Simulation summary

Mo2Rh5Pt2 (C2/m) | DFT (r2SCAN) | plasma energy ħω_p: 3.79 eV | vF,rms: 3.03 ×10⁵ m/s | figure of merit ρ0λ: 11.3 ×10⁻¹⁶ Ω m² | lowest Drude plasma frequency: 3.28 eV | max. plasma freq.: 4.20 eV | ρλ along the most favorable axis: 9.15 ×10⁻¹⁶ Ω m²
HfCo2Au (P4/mmm) | DFT (r2SCAN) | plasma energy ħω_p: 2.97 eV | vF,rms: 4.15 ×10⁵ m/s | figure of merit ρ0λ: 26.4 ×10⁻¹⁶ Ω m² | lowest Drude plasma frequency: 2.71 eV | max. plasma freq.: 3.09 eV | ρλ along the most favorable axis: 24.4 ×10⁻¹⁶ Ω m²
LuSi (lutetium monosilicide) (Cmcm) | DFT (r2SCAN) | plasma energy ħω_p: 4.27 eV | vF,rms: 5.76 ×10⁵ m/s | figure of merit ρ0λ: 16.0 ×10⁻¹⁶ Ω m² | lowest Drude plasma frequency: 2.49 eV | max. plasma freq.: 6.22 eV | ρλ along the most favorable axis: 7.47 ×10⁻¹⁶ Ω m²
ThAsSe (P4/nmm) | DFT (r2SCAN) | plasma energy ħω_p: 4.84 eV | vF,rms: 8.34 ×10⁵ m/s | figure of merit ρ0λ: 19.6 ×10⁻¹⁶ Ω m² | lowest Drude plasma frequency: 1.15 eV | max. plasma freq.: 5.87 eV | ρλ along the most favorable axis: 13.7 ×10⁻¹⁶ Ω m²